Simulation summary

At the r²SCAN+rVV10 level, YNiCu₄ (P6̄m2) shows a net magnetic moment per f.u. of 0.00 μB.
At the r²SCAN+rVV10 level, Mn2VS4 (P4122) (remark: the magnetic order is undecided) shows a magnetic moment of 6.00 μB per formula unit.
According to mBEEF, Co₆NiSn₂Si₂ (P3m1) (remark: another spin order may be lower) has a magnetic moment of 5.99 μB per formula unit.
According to DFT-r2SCAN, TlFe(SO4)2 (R-3) has a total spin moment of 0.00 μB/formula unit.